Simulation summary

Formula	Theory	Remark	Band offset VBM(SnSe) − VBM(KPrS2) [eV]	Band offset CBM(SnSe) − CBM(KPrS2) [eV]
SnSe(100) (Pnma)/KPrS2(10-14) (R-3m)	r2SCAN+rVV10 with HSE06 band edges	4f levels left out	1.50	-0.590